{"formula": "zinc silicon nitride", "sg": "R-3m", "case": "+2.4% uniaxial strain parallel to [0001]", "xc": "PBEsol", "lowest ω_opt(Γ) (< 0 if imaginary) [1/cm]": 57.83, "lattice thermal conductivity (κ_xx + κ_yy + κ_zz)/3 at 300 K [W m-1 K-1]": 9.969, "phonon thermal conductivity perpendicular to the c-axis at 300 K [W m-1 K-1]": 13.36, "lattice thermal conductivity (κ_xx + κ_yy + κ_zz)/3 at 300 K with one isotope per element [W m-1 K-1]": 10.11}
{"formula": "Si5CGe4", "sg": "R3m", "xc": "r2SCAN", "lowest ω_opt(Γ) (< 0 if imaginary) [1/cm]": 65.99}
{"formula": "TiCr2", "sg": "Fd-3m", "case": "applied [001]–[110] shear of +1.12%", "xc": "r2SCAN", "lowest ω_opt(Γ) (< 0 if imaginary) [1/cm]": 235.7}
{"formula": "CdHgZn2Te4", "sg": "P-4m2", "xc": "PBEsol", "lowest ω_opt(Γ) (< 0 if imaginary) [1/cm]": 27.04}
{"formula": "RuWO4", "sg": "I41md", "xc": "r2SCAN", "lowest ω_opt(Γ) (< 0 if imaginary) [1/cm]": 138.9}
{"formula": "WPt5", "sg": "P-62m", "case": "at a pressure of 6 GPa", "xc": "PBEsol", "lowest ω_opt(Γ) (< 0 if imaginary) [1/cm]": 84.33}
{"formula": "HfZr2Cu", "sg": "P4/mmm", "case": "+1.6% biaxial strain in (001), no Poisson relaxation", "xc": "HSE06", "lowest ω_opt(Γ) (< 0 if imaginary) [1/cm]": 96.15}
{"formula": "TaNbRu", "sg": "I4mm", "xc": "HISS", "lowest ω_opt(Γ) (< 0 if imaginary) [1/cm]": 155.9}
{"formula": "Co4Ga", "sg": "I4/m", "xc": "LDA", "lowest ω_opt(Γ) (< 0 if imaginary) [1/cm]": 182.3}
{"formula": "BaMg2Cu2", "sg": "I4/mmm", "case": "+1.5% uniaxial strain parallel to [001]", "xc": "PBEsol", "lowest ω_opt(Γ) (< 0 if imaginary) [1/cm]": 96.14}
{"formula": "AgCuZnPbSe4", "sg": "I-4", "xc": "LDA", "lowest ω_opt(Γ) (< 0 if imaginary) [1/cm]": 45.17}
{"formula": "Ni3Mn3Ga2", "sg": "Pmmm", "xc": "PBEsol", "remark": "not the ground state", "lowest ω_opt(Γ) (< 0 if imaginary) [1/cm]": 146.3}
{"formula": "Mg2Rh2Zn", "sg": "P4/mbm", "xc": "PET-OMat-S (machine-learned potential)", "lowest ω_opt(Γ) (< 0 if imaginary) [1/cm]": 80.89}
{"formula": "NiAuTe", "sg": "P4/nmm", "xc": "HSE06", "lowest ω_opt(Γ) (< 0 if imaginary) [1/cm]": 38.79}
{"formula": "GeSbS3", "sg": "R-3", "xc": "LDA", "lowest ω_opt(Γ) (< 0 if imaginary) [1/cm]": 43.26}
{"formula": "CsCl-type rhodium aluminide", "case": "under biaxial strain of -2% in the (110) plane", "xc": "CHGNet 0.3.0 (machine-learned potential)", "lowest ω_opt(Γ) (< 0 if imaginary) [1/cm]": 168.7}
{"formula": "MnRhPtGa", "sg": "F-43m", "case": "using the MnRhPtAl cell parameters", "xc": "HSE06", "lowest ω_opt(Γ) (< 0 if imaginary) [1/cm]": 153.8}
{"formula": "Rh2O3(II)-type diindium trioxide", "case": "under biaxial strain of +4.5% in the (001) plane", "xc": "r2SCAN", "lowest ω_opt(Γ) (< 0 if imaginary) [1/cm]": 94.10}
{"formula": "CsNa4CuO2Se", "sg": "P4/mmm", "xc": "MACE-MPA-0 (machine-learned potential)", "lowest ω_opt(Γ) (< 0 if imaginary) [1/cm]": 34.29}
{"formula": "InGa5Sb4As2", "sg": "P1", "xc": "r2SCAN", "lowest ω_opt(Γ) (< 0 if imaginary) [1/cm]": 46.82}
{"formula": "NbMo3Se8", "sg": "P-6m2", "xc": "HSE06+D3(BJ)", "lowest ω_opt(Γ) (< 0 if imaginary) [1/cm]": 23.88}
{"formula": "Cu2InAlTe4", "sg": "I-4", "xc": "r2SCAN", "lowest ω_opt(Γ) (< 0 if imaginary) [1/cm]": 55.79, "lattice thermal conductivity (κ_xx + κ_yy + κ_zz)/3 at 300 K [W m-1 K-1]": 7.628, "phonon thermal conductivity perpendicular to the c-axis at 300 K [W m-1 K-1]": 7.774, "lattice thermal conductivity in the c direction at 300 K [W m-1 K-1]": 7.336, "lattice thermal conductivity (κ_xx + κ_yy + κ_zz)/3 at 300 K with one isotope per element [W m-1 K-1]": 7.750}
{"formula": "In2AlN3", "sg": "P-3m1", "case": "at a pressure of 9 GPa", "xc": "r2SCAN", "lowest ω_opt(Γ) (< 0 if imaginary) [1/cm]": 124.8, "lattice thermal conductivity (κ_xx + κ_yy + κ_zz)/3 at 300 K [W m-1 K-1]": 13.76, "phonon thermal conductivity perpendicular to the c-axis at 300 K [W m-1 K-1]": 13.20, "lattice thermal conductivity in the c direction at 300 K [W m-1 K-1]": 14.86, "lattice thermal conductivity (κ_xx + κ_yy + κ_zz)/3 at 300 K with one isotope per element [W m-1 K-1]": 13.77}
{"formula": "K3NaSe4O10", "sg": "Pm", "case": "on the lattice of K3NaS4O10", "xc": "PBEsol", "lowest ω_opt(Γ) (< 0 if imaginary) [1/cm]": -89.75, "mean high-frequency relative permittivity": 3.249, "orientationally averaged refractive index in the long-wavelength limit": 1.802}